Simulation summary

formula	space group	functional	remark	result
PbLu2Se4	Pnma	r2SCAN+rVV10 shifted to the HSE06 gap	-	calculated E_onset − E_g 0.58 eV; threshold energy for direct absorption of 10 per micrometer 3.24 eV; α_dir(589 nm) 0.00 per μm; η_max of an ideal 0.5 μm thick solar cell (direct transitions only) 4.7 %
TbNd3K4Se8	R-3m, no. 166	r2SCAN+rVV10 shifted to the HSE06 gap	4f levels left out	calculated E_onset − E_g 0.61 eV; threshold energy for direct absorption of 10 per micrometer 3.36 eV; α_dir(589 nm) 0.00 per μm; η_max of an ideal 0.5 μm thick solar cell (direct transitions only) 2.5 %
C13H10N4S	C2/c, no. 15	r2SCAN+rVV10 shifted to the HSE06 gap	-	calculated E_onset − E_g 0.02 eV; threshold energy for direct absorption of 10 per micrometer 2.68 eV; α_dir(589 nm) 0.00 per μm; η_max of an ideal 0.5 μm thick solar cell (direct transitions only) 12.1 %
Ba2LaInTe5	Cmc21	r2SCAN+rVV10 shifted to the HSE06 gap	-	calculated E_onset − E_g 0.14 eV; threshold energy for direct absorption of 10 per micrometer 2.62 eV; α_dir(589 nm) 4.4 per μm; η_max of an ideal 0.5 μm thick solar cell (direct transitions only) 28.3 %
TbCuSnS3	P21/m	r2SCAN shifted to the HSE06 gap	4f levels left out	calculated E_onset − E_g 0.43 eV; threshold energy for direct absorption of 10 per micrometer 3.15 eV; α_dir(589 nm) 0.00 per μm; η_max of an ideal 0.5 μm thick solar cell (direct transitions only) 11.2 %
CoMn2P3O12	P-1, no. 2	r2SCAN+U shifted to the HSE06 gap	-	calculated E_onset − E_g 0.18 eV; threshold energy for direct absorption of 10 per micrometer 2.38 eV; α_dir(589 nm) 0.00 per μm; η_max of an ideal 0.5 μm thick solar cell (direct transitions only) 14.4 %
NiLaI	P-3m1, no. 164	r2SCAN+rVV10 shifted to the HSE06 gap	-	calculated E_onset − E_g 0.10 eV; threshold energy for direct absorption of 10 per micrometer 0.50 eV; α_dir(589 nm) 26 per μm; η_max of an ideal 0.5 μm thick solar cell (direct transitions only) 5.8 %
PbLa2At2	P-3m1, no. 164	r2SCAN+rVV10 shifted to the HSE06 gap	-	calculated E_onset − E_g 0.25 eV; threshold energy for direct absorption of 10 per micrometer 0.80 eV; α_dir(589 nm) 19 per μm; η_max of an ideal 0.5 μm thick solar cell (direct transitions only) 11.1 %
CsAsS	C2/m, no. 12	r2SCAN+rVV10 shifted to the HSE06 gap	-	calculated E_onset − E_g 0.05 eV; threshold energy for direct absorption of 10 per micrometer 1.25 eV; α_dir(589 nm) 3.2 per μm; η_max of an ideal 0.5 μm thick solar cell (direct transitions only) 30.8 %
CdBiCsTe3	Cmcm, no. 63	r2SCAN shifted to the HSE06 gap with spin–orbit coupling	-	calculated E_onset − E_g 0.25 eV; threshold energy for direct absorption of 10 per micrometer 1.41 eV; α_dir(589 nm) 41 per μm; η_max of an ideal 0.5 μm thick solar cell (direct transitions only) 22.3 %
C18H12N2O2Pt	P21/c, no. 14	r2SCAN+rVV10 shifted to the HSE06 gap	-	calculated E_onset − E_g 0.15 eV; threshold energy for direct absorption of 10 per micrometer 2.41 eV; α_dir(589 nm) 0.00 per μm; η_max of an ideal 0.5 μm thick solar cell (direct transitions only) 10.2 %
CuRb2Br7	I4/mmm, no. 139	r2SCAN+rVV10 shifted to the HSE06 gap	-	calculated E_onset − E_g 0.00 eV; threshold energy for direct absorption of 10 per micrometer 1.16 eV; η_max of an ideal 0.5 μm thick solar cell (direct transitions only) 32.7 %
AgErBaS3	C2/m, no. 12	r2SCAN shifted to the HSE06 gap	4f levels left out	calculated E_onset − E_g 0.80 eV; threshold energy for direct absorption of 10 per micrometer 3.57 eV; α_dir(589 nm) 0.32 per μm; η_max of an ideal 0.5 μm thick solar cell (direct transitions only) 10.7 %
Co3Cu2O8	P-1, no. 2	r2SCAN+U shifted to the HSE06 gap	-	calculated E_onset − E_g 0.01 eV; threshold energy for direct absorption of 10 per micrometer 1.12 eV; α_dir(589 nm) 61 per μm; η_max of an ideal 0.5 μm thick solar cell (direct transitions only) 25.4 %
Np2YNa3S6	C2/m, no. 12	r2SCAN shifted to the HSE06 gap	-	calculated E_onset − E_g 0.23 eV; threshold energy for direct absorption of 10 per micrometer 2.03 eV; α_dir(589 nm) 11 per μm; η_max of an ideal 0.5 μm thick solar cell (direct transitions only) 23.0 %
CsLuGeSe3	P21/m	r2SCAN+rVV10 shifted to the HSE06 gap	-	calculated E_onset − E_g 0.15 eV; threshold energy for direct absorption of 10 per micrometer 2.27 eV; α_dir(589 nm) 2.4 per μm; η_max of an ideal 0.5 μm thick solar cell (direct transitions only) 25.3 %